Calculated properties

Calculations on monoclinic C₁₄H₁₃AgClN₅O₄ [No. 11] with r2SCAN+rVV10 yield an electrons per atom (filled shells, Ag 4d) of 9.8, a band centre from the valence band top (filled shells, Ag 4d) of -2.09 eV, an electrons per atom (filled shells, C 2p) of 2.7, a band centre from the valence band top (filled shells, C 2p) of -5.39 eV, an electrons per atom (filled shells, O 2p) of 4.7 and a band centre from the valence band top (filled shells, O 2p) of -3.83 eV.
With r2SCAN+rVV10, we obtain for tetragonal Sr₈Bi₅I [No. 82] a field gradient Vzz (I) of 0.92 ×10²¹ V/m², a field gradient's asymmetry (I) of 0.00, a quadrupole coupling size (I) of 15.3 MHz and a highest NQR line (I) of 4.59 MHz.
With r2SCAN, we obtain for the orthorhombic NbWB₃ (131) surface [No. 63] (top layer B, then B and W) a tensile surface stress averaged over directions of 5.0 N/m.
With r2SCAN, we obtain for monoclinic Hf₆Ni₂S [No. 12] a colour CIELAB (L*) of 76, a colour CIELAB (a*) of -1, a colour CIELAB (b*) of 3 and a colour CIELAB (C*) of 3.